First-principles data

Nb2MnS6 in C2/m, no. 12; r2SCAN+rVV10; cell volume (18 atoms): 350.3 Å³
W5Al2 in R-3m, no. 166; DFT-LDA; cell volume (hexagonal axes): 317.4 Å³; number of formula units Z: 3; volume per atom: 15.12 Å³
MoTiN2 in R-3m, no. 166; r2SCAN+rVV10; cell volume (hexagonal axes): 116.3 Å³; number of formula units Z: 3; volume per atom: 9.690 Å³
WTaSe3Te in P3m1, no. 156; rev-vdW-DF2; cell volume (6 atoms): 135.1 Å³
V5PtC2 in Immm; BEEF-vdW; cell volume (Z = 2): 186.2 Å³
InFe3Ge2 in P6/mmm, no. 191; r2SCAN meta-GGA; cell volume (Z = 1): 93.30 Å³
AlIrRuTa in Pmmm, no. 47; DFT (PBEsol); cell volume: 58.63 Å³; number of formula units Z: 1
GaScO3 in R3c, no. 161; SevenNet-0 (machine-learned potential); cell volume (hexagonal axes, Z = 6): 329.5 Å³